| crystal | space group | method | result |
|---|---|---|---|
| Na1 Rb1 S2 Zn1 | No. 156 | r2SCAN meta-GGA | cell volume 130.8 Å³; number of atoms in the cell 5; volume per atom 26.16 Å³ |
| CaTiO3 | R-3 | DFT (PBE) | cell volume (hexagonal axes, Z = 6) 371.7 Å³; volume per atom 12.39 Å³ |
| Al1 Cu1 Ir1 Mg1 | No. 216 | r2SCAN meta-GGA | cell volume (Z = 4) 222.4 Å³ |
| Cs2Fe2HfO3(PO4)2 | R32 | r²SCAN+U | cell volume (hexagonal axes, 54 atoms) 889.9 Å³ |
| Ge1 O4 Sn1 | No. 65 | r2SCAN meta-GGA | cell volume (12 atoms) 128.6 Å³ |
| Co1 Ru1 Si4 | No. 123 | r2SCAN meta-GGA | cell volume (Z = 1) 81.59 Å³ |
| As3 B2 In2 Sb1 | No. 8 | r2SCAN meta-GGA | cell volume 342.9 Å³; number of formula units Z 2 |
| Li4H(NH2)3 | P1 | HSE06 hybrid DFT | cell volume (Z = 1) 118.6 Å³ |
| Al1 As1 Ga3 P1 Sb2 | No. 6 | DFT (PBEsol) | cell volume 199.1 Å³; number of atoms in the cell 8 |
| Ca3 In2 Li4 | No. 12 | DFT (PBEsol) | cell volume (18 atoms) 434.2 Å³; volume per atom 24.12 Å³ |
| Cd1 Ge2 In2 | No. 141 | DFT (PBE) | cell volume 511.1 Å³; number of atoms in the cell 20; volume per atom 25.55 Å³ |
| Hf3 Ni3 Sb4 | No. 220 | r2SCAN meta-GGA | cell volume (Z = 4) 740.0 Å³ |